Simulation summary

[SevenNet-0 (machine-learned potential)] Ge3SeSTe (space group C2/c): cell volume = 567.8 Å³, number of formula units Z = 4
[DFT-r2SCAN] Mn3Ir3Ge2B (space group P-62m): volume of the conventional unit cell = 118.2 Å³, number of atoms in the cell = 9, volume per atom = 13.13 Å³
[rev-vdW-DF2] Ge6TeSe3S2 (space group P1): volume of the unit cell (Z = 1) = 289.7 Å³
[r2SCAN+U+rVV10] Fe2(C2O4)(HPO4)2·4H2O (space group P21/c): conventional cell volume = 598.4 Å³, number of formula units Z = 2
[DFT-r2SCAN] Li3AuO (space group Pm-3m): conventional cell volume (5 atoms) = 60.12 Å³
[DFT (LDA)] cubic VN: unit cell volume = 66.72 Å³, number of formula units Z = 4, volume per atom = 8.339 Å³
[DFT-r2SCAN] MgTiO3 (space group P-1): unit cell volume = 141.9 Å³, number of formula units Z = 2, volume per atom = 14.19 Å³
[r2SCAN+rVV10] RuAuO3 (space group Pmmm): unit cell volume = 58.69 Å³, number of atoms in the cell = 5
[PET-OMAD-S (machine-learned potential)] MgHgTe2 (space group R3m): volume of the conventional unit cell (hexagonal axes) = 407.4 Å³, number of formula units Z = 3, volume per atom = 33.95 Å³
[DFT-r2SCAN] WCr (space group Pm-3m): cell volume V (Z = 1) = 27.30 Å³
[GFN1-xTB (tight binding)] GaAs (space group P6_3/mmc): volume of the unit cell (4 atoms) = 79.24 Å³, volume per atom = 19.81 Å³
[DFT-r2SCAN] LiCa3YMg3SeS7 (space group Cm): unit-cell volume = 659.5 Å³, number of atoms in the cell = 32
[r2SCAN+rVV10] TaCo3 (space group Pmmn): cell volume V = 96.83 Å³, number of atoms in the cell = 8
[PET-OMat-S (machine-learned potential)] KMgNiO6I (space group P312): unit cell volume = 157.1 Å³, number of formula units Z = 1
[DFT-PBEsol] GaBP2 (space group R3m): cell volume (hexagonal axes) = 374.8 Å³, number of atoms in the cell = 24
[DFT-r2SCAN] Lu8Y7FeO16(O2)8 (space group Cm): conventional cell volume (Z = 2) = 1180 Å³
[DFT-r2SCAN] HfMoSb4 (space group Cm): unit cell volume (12 atoms) = 277.4 Å³
[DFT-r2SCAN] HfWS4 (space group P-4m2): unit cell volume (6 atoms) = 111.6 Å³, volume per atom = 18.60 Å³
[r2SCAN+rVV10] KZnAs (space group P-6m2): unit cell volume = 77.58 Å³, number of formula units Z = 1
[DFT-r2SCAN] Cu4ZnP10 (space group R3m): cell volume V (hexagonal axes) = 842.4 Å³, number of atoms in the cell = 45
[optB86b-vdW] Tl2In (space group I4/mmm): volume of the conventional unit cell (Z = 2) = 174.2 Å³
[r2SCAN+rVV10] LiCaBr3 (space group P2_1/m): unit-cell volume = 289.3 Å³, number of atoms in the cell = 10, volume per atom = 28.93 Å³
[SevenNet-l3i5 (machine-learned potential)] Sr2ScNbO6 (space group R-3): volume of the conventional unit cell (hexagonal axes, 30 atoms) = 406.9 Å³, volume per atom = 13.56 Å³
[DFT-r2SCAN] Ru3IrO8 (space group Immm): volume of the conventional unit cell (Z = 2) = 252.0 Å³
[DFT-PBEsol] TiOsAl2 (space group F-43m): volume of the unit cell = 227.5 Å³, number of formula units Z = 4, volume per atom = 14.22 Å³
[DFT-r2SCAN] Na8SnO6 (space group R-3): volume of the unit cell (hexagonal axes) = 567.0 Å³, number of atoms in the cell = 45
[DFT (LDA)] Mg3Cd2HgSe6 (space group P3m1): cell volume = 322.5 Å³, number of formula units Z = 1, volume per atom = 26.88 Å³
[DFT-PBEsol] LaZn (space group Pm-3m): cell volume = 50.14 Å³, number of atoms in the cell = 2, volume per atom = 25.07 Å³
[DFT-PBE] PtAg3 (space group Pm-3m): cell volume (4 atoms) = 68.28 Å³
[DFT-PBE] LiSc6Mg (space group P-6m2): cell volume = 190.6 Å³, number of atoms in the cell = 8
[DFT-r2SCAN] rock-salt AgCl (space group Fm-3m): volume of the unit cell (Z = 4) = 170.1 Å³, volume per atom = 21.26 Å³
[PET-OMat-S (machine-learned potential)] NiCdIn8 (space group C222): conventional cell volume = 511.5 Å³, number of formula units Z = 2